Calculated properties

Within r²SCAN+rVV10, Cd2AsSe4F (space group P-3m1, trigonal) is found to have a volume of the conventional unit cell (8 atoms) of 180.6 Å³ and a volume per atom of 22.58 Å³.

Within PET-OMAD-S+D3(BJ) (machine-learned potential), SrCl2 (space group Pnnm) is found to have a cell volume (6 atoms) of 189.0 Å³.

Within r2SCAN, Sr5Ir16O32 (space group Cm, monoclinic) is found to have a unit cell volume (Z = 2) of 1530 Å³ and a volume per atom of 14.43 Å³.

Within PBE, full-Heusler TmNi2Sn is found to have a volume of the conventional unit cell (16 atoms) of 265.9 Å³ and a volume per atom of 16.62 Å³.

Within PBEsol, MgCd2Te3 (space group Cc, monoclinic) is found to have a unit cell volume of 808.0 Å³, a number of atoms in the cell of 24 and a volume per atom of 33.67 Å³.

CsRbGeI6 (space group F-43m, cubic) was studied in PBEsol, where its unit cell volume (Z = 4) equals 1422 Å³.

Within r2SCAN, Ca3Ti3Cu4 (space group P63/m) is found to have a conventional cell volume (Z = 2) of 438.0 Å³.

In2PAs (space group P3m1, trigonal) was studied in GFN1-xTB (tight binding), where its unit-cell volume equals 218.1 Å³ and its number of formula units Z equals 2.

Ti3TaRu2 (space group P4/mmm, tetragonal) was studied in PBEsol, where its cell volume V (Z = 1) equals 90.26 Å³.

Within PBE, SrCu2Ga (space group R-3m) is found to have a cell volume V (hexagonal axes) of 256.1 Å³ and a number of atoms in the cell of 12.

Within MACE-MPA-0 (machine-learned potential), Ag3AuCd2O8 (space group P-1, triclinic) is found to have a unit cell volume (Z = 1) of 183.5 Å³.

Within LDA, InNi3 (space group Pmmm, orthorhombic) is found to have a cell volume V of 48.72 Å³ and a number of atoms in the cell of 4.

Li2ReO3 (space group R-3c, rhombohedral) was studied in r2SCAN (remark: not the ground state; doubtful), where its cell volume (hexagonal axes) equals 320.9 Å³, its number of atoms in the cell equals 36 and its volume per atom equals 8.914 Å³.

Within HSE06, Sc4Rh8TlInAl2 (space group I4/mmm) is found to have a unit-cell volume (Z = 2) of 498.3 Å³ and a volume per atom of 15.57 Å³.

Within r2SCAN, TaNbC2 (space group C2/m, monoclinic) is found to have a cell volume V of 179.2 Å³, a number of atoms in the cell of 16 and a volume per atom of 11.20 Å³.

Within PBE, Tm2VIr5C2 (space group P4/mbm) is found to have a unit cell volume of 283.4 Å³, a number of atoms in the cell of 20 and a volume per atom of 14.17 Å³.